First-principles data

Compound & Symmetry & Functional & Magnetic moment [μB per formula unit] \\
\hline
CaV2O6 & Pbcn & r2SCAN+U & 0.00 \\
L21 Rh2MnAl & - & r²SCAN & 0.00 \\